Within r2SCAN+rVV10, CuC5 (P-3m1) is found to have a volume of the unit cell of 443.5 Å³, a number of atoms in the cell of 48 and a volume per atom of 9.240 Å³.
ZnCu2GeTe4 (I-42m) was studied in hybrid DFT (HSE06), where its volume of the unit cell equals 439.8 Å³ and its number of atoms in the cell equals 16.
Within rev-vdW-DF2, Au3K3Sb2 (R-3m) is found to have a unit cell volume (hexagonal axes) of 718.3 Å³ and a number of formula units Z of 3.
HfAl2SrO6 (R32) was studied in MACE-MPA-0+D3(BJ) (machine-learned potential), where its unit cell volume (hexagonal axes, 30 atoms) equals 308.3 Å³.
Hg4K3RbSb4Te10Se2 (P1) was studied in DFT (r2SCAN), where its cell volume (24 atoms) equals 859.9 Å³ and its volume per atom equals 35.83 Å³.
PtRhScCd (F-43m) was studied in WC, where its conventional cell volume equals 263.0 Å³ and its number of atoms in the cell equals 16.
Sn (Pa-3) was studied in PET-OMat-S (machine-learned potential), where its unit cell volume (8 atoms) equals 227.3 Å³.
Within DFT (PBEsol), SrInCrO4 (I4mm) (remark: not the ground state) is found to have a unit-cell volume of 170.8 Å³, a number of formula units Z of 2 and a volume per atom of 12.20 Å³.
Within DFT (PBEsol), Li4Pt2Ba (I4/mmm) is found to have a volume of the conventional unit cell (Z = 2) of 238.0 Å³.
ordered GaSb0.75As0.25 (P-43m) was studied in PET-OMat-S (machine-learned potential), where its unit cell volume equals 227.3 Å³, its number of atoms in the cell equals 8 and its volume per atom equals 28.41 Å³.
NdSb2O4I (P4/mmm) was studied in DFT (PBEsol), where its cell volume V (Z = 1) equals 138.5 Å³.
Within r2SCAN+rVV10, B2 ZrRu (Pm-3m) is found to have a cell volume V (2 atoms) of 34.32 Å³.
B1 AgBr was studied in MACE-MPA-0 (a learned potential that was trained on PBE), at its own relaxed structure and not DFT's, where its unit cell volume equals 200.2 Å³ and its number of atoms in the cell equals 8.
Within DFT (r2SCAN), PtRhNbTa (Pmmm) is found to have a cell volume V (Z = 1) of 63.44 Å³ and a volume per atom of 15.86 Å³.
Within DFT (r2SCAN), Sn2In8Pd (C2/m) is found to have a cell volume (22 atoms) of 570.9 Å³ and a volume per atom of 25.95 Å³.
Mg3SiO (Pm-3m) was studied in DFT (r2SCAN), where its volume of the conventional unit cell equals 73.25 Å³ and its number of atoms in the cell equals 5.